Calculated properties

At the r2SCAN level, Y3Ge5 [Fdd2] shows a vib. entropy (50 K) of 32.8 J/(mol K), a vib. entropy (100 K) of 105.6 J/(mol K), a vib. entropy (200 K) of 220.0 J/(mol K), a vib. entropy (298 K) of 294.4 J/(mol K), a vib. entropy (600 K) of 430.4 J/(mol K) and a vib. entropy (1000 K) of 532.0 J/(mol K). At the r2SCAN level, ordered ZnSe0.75S0.25 [R3m] shows a vib. entropy (50 K) of 8.4 J/(mol K), a vib. entropy (100 K) of 24.2 J/(mol K), a vib. entropy (200 K) of 50.6 J/(mol K), a vib. entropy (298 K) of 68.8 J/(mol K), a vib. entropy (600 K) of 102.4 J/(mol K) and a vib. entropy (1000 K) of 127.6 J/(mol K). According to r²SCAN+U+rVV10, CoZrBr6 [C2/c] has a vib. entropy (50 K) of 60.8 J/(mol K), a vib. entropy (100 K) of 146.4 J/(mol K), a vib. entropy (200 K) of 264.8 J/(mol K), a vib. entropy (298 K) of 340.0 J/(mol K), a vib. entropy (600 K) of 476.8 J/(mol K) and a vib. entropy (1000 K) of 578.4 J/(mol K). According to r2SCAN, Ta3Sn [Pm-3n] has a vib. entropy (50 K) of 20.8 J/(mol K), a vib. entropy (100 K) of 62.0 J/(mol K), a vib. entropy (200 K) of 120.8 J/(mol K), a vib. entropy (298 K) of 158.8 J/(mol K), a vib. entropy (600 K) of 227.2 J/(mol K) and a vib. entropy (1000 K) of 278.0 J/(mol K). According to r2SCAN, Cu2In2Se3S [C2] has a vib. entropy (50 K) of 47.2 J/(mol K), a vib. entropy (100 K) of 120.0 J/(mol K), a vib. entropy (200 K) of 230.4 J/(mol K), a vib. entropy (298 K) of 304.0 J/(mol K), a vib. entropy (600 K) of 440.0 J/(mol K) and a vib. entropy (1000 K) of 540.8 J/(mol K). At the r2SCAN level, copper selenophosphate (Cu3PSe4) [Pmn21] shows a vib. entropy (50 K) of 38.4 J/(mol K), a vib. entropy (100 K) of 106.4 J/(mol K), a vib. entropy (200 K) of 213.6 J/(mol K), a vib. entropy (298 K) of 285.6 J/(mol K), a vib. entropy (600 K) of 420.8 J/(mol K) and a vib. entropy (1000 K) of 521.6 J/(mol K). According to r²SCAN+U, MnCoLaSr2O7 [Cm] has a vib. entropy (50 K) of 17 J/(mol K), a vib. entropy (100 K) of 68 J/(mol K), a vib. entropy (200 K) of 181 J/(mol K), a vib. entropy (298 K) of 274 J/(mol K), a vib. entropy (600 K) of 463 J/(mol K) and a vib. entropy (1000 K) of 612 J/(mol K). According to r2SCAN, CsCl-type CdPr has a vib. entropy (50 K) of 22.8 J/(mol K), a vib. entropy (100 K) of 50.0 J/(mol K), a vib. entropy (200 K) of 82.4 J/(mol K), a vib. entropy (298 K) of 102.0 J/(mol K), a vib. entropy (600 K) of 136.6 J/(mol K) and a vib. entropy (1000 K) of 162.0 J/(mol K).